Task: estimate the r2SCAN+rVV10 with independent particles and HSE06's gap result for In4Se3 in Pnnm (gap: HSE06, wavelength: 589, thickness: 500).
Answer: variation of the optical absorption onset with polarisation 0.76 eV, α(589 nm) 21.80 per μm, theoretical maximum solar cell efficiency for a film 500 nm thick 17.3 % and high-frequency dielectric constant ε∞ in the independent-particle approximation 12.51

Q: What does r2SCAN with independent particles and HSE06's gap give for Al2 Ba1 Se4 in Cccm, #66 (gap: HSE06, wavelength: 589, thickness: 500)?
A: The variation of the optical absorption onset with polarisation is 0.14 eV, the α(589 nm) is 0.00 per μm, the theoretical maximum solar cell efficiency for a film 500 nm thick is 0.0 %, the high-frequency dielectric constant ε∞ in the independent-particle approximation is 4.81 and the Abbe number is 19.4.

Task: estimate the r2SCAN with independent particles and PBE0's gap result for pyrochlore yttrium hafnate (gap: own, wavelength: 589, thickness: 500).
Answer: variation of the optical absorption onset with polarisation 0.00 eV, α(589 nm) 0.00 per μm, theoretical maximum solar cell efficiency for a film 500 nm thick 0.0 %, high-frequency dielectric constant ε∞ in the independent-particle approximation 3.76 and Abbe number 54.7